First-principles data

Hf2N2Se in P63/mmc was studied in DFT (r2SCAN), where its vibrational entropy at 50 K equals 9.0 J/(mol K), its vibrational entropy at 100 K equals 35.5 J/(mol K), its vibrational entropy at 200 K equals 83.0 J/(mol K), its vibrational entropy at 298 K equals 119.5 J/(mol K), its vibrational entropy at 600 K equals 196.0 J/(mol K) and its vibrational entropy at 1000 K equals 257.5 J/(mol K).

Within DFT (r2SCAN), Rb2KHoF6 in P21/c is found to have a vibrational entropy at 50 K of 60 J/(mol K), a vibrational entropy at 100 K of 146 J/(mol K), a vibrational entropy at 200 K of 275 J/(mol K), a vibrational entropy at 298 K of 363 J/(mol K), a vibrational entropy at 600 K of 529 J/(mol K) and a vibrational entropy at 1000 K of 655 J/(mol K).

Within DFT (r2SCAN), K2O6Si2Zn in C2221 is found to have a vibrational entropy at 50 K of 21 J/(mol K), a vibrational entropy at 100 K of 70 J/(mol K), a vibrational entropy at 200 K of 160 J/(mol K), a vibrational entropy at 298 K of 230 J/(mol K), a vibrational entropy at 600 K of 386 J/(mol K) and a vibrational entropy at 1000 K of 516 J/(mol K).

Within DFT (r2SCAN), orthorhombic bismuth metasilicate (Bi2SiO5) in Cmc21 is found to have a vibrational entropy at 50 K of 21.6 J/(mol K), a vibrational entropy at 100 K of 60.0 J/(mol K), a vibrational entropy at 200 K of 128.0 J/(mol K), a vibrational entropy at 298 K of 183.2 J/(mol K), a vibrational entropy at 600 K of 300.8 J/(mol K) and a vibrational entropy at 1000 K of 396.8 J/(mol K).

CrLaO6Se in P-31c was studied in r2SCAN+U, where its vibrational entropy at 50 K equals 11.7 J/(mol K), its vibrational entropy at 100 K equals 38.7 J/(mol K), its vibrational entropy at 200 K equals 99.9 J/(mol K), its vibrational entropy at 298 K equals 157.5 J/(mol K), its vibrational entropy at 600 K equals 288.9 J/(mol K) and its vibrational entropy at 1000 K equals 396.9 J/(mol K).

Within DFT (r2SCAN), In4NiSr in Cmcm is found to have a vibrational entropy at 50 K of 43.2 J/(mol K), a vibrational entropy at 100 K of 112.8 J/(mol K), a vibrational entropy at 200 K of 204.6 J/(mol K), a vibrational entropy at 298 K of 262.2 J/(mol K), a vibrational entropy at 600 K of 365.4 J/(mol K) and a vibrational entropy at 1000 K of 441.6 J/(mol K).

Within DFT (r2SCAN), NaZnHSe in R-3m is found to have a vibrational entropy at 50 K of 15.2 J/(mol K), a vibrational entropy at 100 K of 44.8 J/(mol K), a vibrational entropy at 200 K of 88.8 J/(mol K), a vibrational entropy at 298 K of 119.2 J/(mol K), a vibrational entropy at 600 K of 179.2 J/(mol K) and a vibrational entropy at 1000 K of 226.8 J/(mol K).

Within DFT (r2SCAN), Sc3FeC4 in Immm is found to have a vibrational entropy at 50 K of 2.4 J/(mol K), a vibrational entropy at 100 K of 18.4 J/(mol K), a vibrational entropy at 200 K of 71.2 J/(mol K), a vibrational entropy at 298 K of 122.4 J/(mol K), a vibrational entropy at 600 K of 237.6 J/(mol K) and a vibrational entropy at 1000 K of 333.6 J/(mol K).